Computed values

When the hafnium tin oxide HfSnO4 (#13) is calculated with G₀W₀@r²SCAN, the electrons' onset of fast impact ionisation by G0W0 is 10.09 eV, the calculated band gap by G0W0, as the ionisation rates use it is 5.74 eV, the holes' onset of fast impact ionisation by G0W0 is 16.0 eV and the lifetime of electrons 15 eV above the conduction bottom by G0W0 is 1.86 fs.
When the yttrium scandium sulfide YScS3 (#62) is calculated with G₀W₀@r²SCAN, the electrons' onset of fast impact ionisation by G0W0 is 5.76 eV, the calculated band gap by G0W0, as the ionisation rates use it is 3.22 eV, the holes' onset of fast impact ionisation by G0W0 is 11.8 eV and the lifetime of electrons 15 eV above the conduction bottom by G0W0 is 0.48 fs.